KTi4GeO2Te2 (space group P4mm) was studied in r2SCAN, where its magnetic moment equals 0.63 μB per formula unit.

barium aluminum silicide (BaAl2Si2) (space group Pnma) was studied in r2SCAN, where its magnetic moment equals 0.00 μB per formula unit.

Within r2SCAN+U, manganese iron indium oxide (MnFeIn2O6) (space group P1) is found to have a magnetic moment of 1.0 μB per formula unit.

Within r2SCAN+rVV10, zinc beryllium sulfide (ZnBeS2) (space group P3m1) is found to have a magnetic moment of 0.00 μB per formula unit.

Within r2SCAN+rVV10, K2HfTe2Br (space group P-3m1) (remark: the magnetic order is undecided) is found to have a magnetic moment of 0.16 μB per formula unit.

Within r2SCAN+rVV10, RbNaTe2 (space group P63/mmc) is found to have a magnetic moment of 0.00 μB per formula unit.

Within r2SCAN, the Ti-Ta-Cu compound TiTaCu (space group P4/nmm) is found to have a magnetic moment of 0.00 μB per formula unit.

Within r2SCAN, calcium manganese nitride (CaMn2N2) (space group P-3m1) is found to have a magnetic moment of 0.00 μB per formula unit.

Within r2SCAN+rVV10, the Ca-Ni-Ir compound Ca2NiIr (space group R3m) is found to have a magnetic moment of 0.00 μB per formula unit.

tantalum tungsten boride (Ta5W4B2) (space group P4/mbm) was studied in r2SCAN, where its magnetic moment equals 0.00 μB per formula unit.

radium nickel oxide (RaNiO2) (space group Cmcm) was studied in r2SCAN+U, where its magnetic moment equals 0.00 μB per formula unit.

Within r2SCAN+rVV10, InVO4 (space group Cmcm) is found to have a magnetic moment of 0.00 μB per formula unit.